crystal, space group, method, remark, result
Ca₃ScTe₆Y₂, C2/m, r2SCAN+rVV10, -, volume of the unit cell 707.3 Å³; number of formula units Z 2
KCu2Se2, I4/mmm, DFT (r2SCAN), -, volume of the unit cell 214.3 Å³; number of atoms in the cell 10
HfScZn₄, F-43m, DFT (r2SCAN), -, volume of the unit cell (Z = 4) 391.9 Å³; volume per atom 16.33 Å³
rock-salt lutetium nitride, -, DFT-PBE, doubtful, volume of the unit cell 107.3 Å³; number of formula units Z 4
carbon dioxide-III, Cmce, DFT (LDA), -, volume of the unit cell 146.8 Å³; number of atoms in the cell 12
BiO₃Ru, Pm-3m, N12, -, volume of the unit cell 60.50 Å³; number of formula units Z 1
B₄Cr₂Ti, Immm, MACE-MPA-0 (machine-learned potential), -, volume of the unit cell 118.1 Å³; number of atoms in the cell 14
Mo₂NbP₄Ta, Amm2, DFT-PBE, -, volume of the unit cell 244.1 Å³; number of formula units Z 2
fluorite-type SiO2, Fm-3m, SevenNet-0 (machine-learned potential), -, volume of the unit cell 96.01 Å³; number of atoms in the cell 12
Ga₂SiTe, I-42d, r2SCAN+rVV10, -, volume of the unit cell 407.8 Å³; number of atoms in the cell 16
AlLaSi, P6₃/mmc, hybrid DFT (HSE06), -, volume of the unit cell (Z = 2) 136.5 Å³
CaNiSi₂, Cmcm, PET-OMat-S (machine-learned potential), -, volume of the unit cell (Z = 4) 270.8 Å³
CrKTe₂, R-3m, DFT (r2SCAN), -, volume of the unit cell (hexagonal axes) 355.7 Å³; number of atoms in the cell 12; volume per atom 29.64 Å³
NYZr₂, Cmmm, DFT (r2SCAN), -, volume of the unit cell 159.3 Å³; number of atoms in the cell 8
Ge₅SiSn₂, P3m1, DFT (r2SCAN), -, volume of the unit cell 203.5 Å³; number of formula units Z 1
rhodium aluminide, P-6m2, DFT (r2SCAN), -, volume of the unit cell 27.90 Å³; number of atoms in the cell 2
Sn(SeO3)2, P21/c, DFT-PBE, -, volume of the unit cell (18 atoms) 288.9 Å³
ZrCuSiAs-type AsLaMnO, -, DFT (r2SCAN), -, volume of the unit cell (Z = 2) 153.9 Å³
UCu2Si2, P4/nmm, PET-OMat-S (machine-learned potential), -, volume of the unit cell 157.6 Å³; number of atoms in the cell 10; volume per atom 15.76 Å³
CaO₄Zn₃, P3m1, rigid-ion Morse (force field), -, volume of the unit cell (Z = 1) 105.5 Å³
GeHfO4, Cmmm, BLYP, -, volume of the unit cell 140.8 Å³; number of atoms in the cell 12
GaAlNSb, P-6m2, RPBE, -, volume of the unit cell 86.21 Å³; number of atoms in the cell 4
W2Ta2Si7Ge, I4mm, DFT-PBEsol, -, volume of the unit cell 336.7 Å³; number of atoms in the cell 24
Br₂Cl₂CsGeRb, I4mm, PET-MAD-S 1.6 (machine-learned potential), -, volume of the unit cell (Z = 2) 508.2 Å³